tetragonal Be11C4N2 (I4/mmm) by diffusion Monte Carlo on cohesion (with LDA's fixed nodes) => cohesive energy E_coh from diffusion quantum Monte Carlo 5.05 eV per atom
orthorhombic BrF3 (Cmc2_1) by diffusion Monte Carlo on cohesion (with LDA's fixed nodes) => cohesive energy E_coh from diffusion quantum Monte Carlo 1.69 eV per atom
rhombohedral CsICl2 (R-3m) by diffusion Monte Carlo on cohesion (with LDA's fixed nodes) => cohesive energy E_coh from diffusion quantum Monte Carlo 2.49 eV per atom